## Ga₄PAsSb₂ (space group I4̄2m)
PET-OMat-S+D3(BJ) (machine-learned potential) results
volume of the unit cell: 400.9 Å³
number of formula units Z: 2